Task: estimate the DFT-r2SCAN result for Y4SbP2Se [P2/m].
Answer: mean bond length between the Sb site and its 6 nearest neighbours 3.015 Å